With PET-MAD-S 1.6 (machine-learned potential), we obtain for TaIrSi2 in Pmn21 a unit cell volume (Z = 2) of 114.3 Å³.
Calculations on triclinic Sr₈Rh₂Pd in P1̄ with DFT (r2SCAN) yield a unit cell volume of 443.0 Å³ and a number of formula units Z of 1.
Calculations on trigonal Na₄Mg₂Sn₆B₉N₉Se₁₆ in P3m1 with r2SCAN+rVV10 yield a volume of the unit cell (Z = 1) of 851.5 Å³.
Calculations on InPS4 in I-4 with DFT (r2SCAN) yield a volume of the conventional unit cell of 300.4 Å³, a number of formula units Z of 2 and a volume per atom of 25.03 Å³.
With r2SCAN+rVV10, we obtain for tetragonal BaAlGeF in P4/nmm a unit cell volume of 174.2 Å³ and a number of formula units Z of 2.
Calculations on B3 AlSb with MACE-MPA-0+D3(BJ) (machine-learned potential) yield a unit cell volume of 231.4 Å³ and a number of atoms in the cell of 8.
Calculations on MgPd3Au2 in P-3m1 with DFT-PBEsol yield a conventional cell volume of 93.97 Å³ and a number of formula units Z of 1.
Calculations on monoclinic Ca₃Cd₂As₄ in C2/m with DFT (r2SCAN) yield a conventional cell volume (Z = 2) of 435.7 Å³.